DFT results

Crystal	Space group	Functional	Result
Cs₂AgRhF₆	Fm-3m	r²SCAN	cell volume 691.8 Å³; number of formula units Z 4; volume per atom 17.29 Å³
Cs₂K(CO₃)F	C2	r²SCAN	cell volume 652.5 Å³; number of formula units Z 4
CaHfIr	P4/nmm	r²SCAN	cell volume 146.5 Å³; number of formula units Z 2
WN (tungsten mononitride)	P6₃/mmc	r²SCAN	cell volume (Z = 4) 80.85 Å³
Ta₂O₅ (tantalum pentoxide)	C2/m	PET-OMat-S (machine-learned potential)	cell volume (Z = 2) 260.9 Å³
Na₃Nd₂YS₆	C2/m	r²SCAN	cell volume 573.1 Å³; number of atoms in the cell 24
Ta2VRe3	P63/mmc	r²SCAN	cell volume 191.0 Å³; number of atoms in the cell 12; volume per atom 15.92 Å³
BaMn₂As₂ (barium manganese arsenide)	I4/mmm	GGA-PBE	cell volume (Z = 2) 224.2 Å³